First-principles data

crystal & space group & method & cell volume [Å³] & number of atoms in the cell \\
\hline
LuTaO₄ (lutetium orthotantalate) & Cmc2₁ & DFT (PBEsol) & 311.2 & 24 \\